Q: What does r2SCAN+U give for CoAgF₅ [#12] (remark: has imaginary modes)?
A: The lowest phonon frequency ω_min (imaginary shown as negative) is -49 cm^-1, the maximum phonon wavenumber is 642 cm^-1 and the highest zone-center longitudinal optical phonon frequency is 642 cm^-1.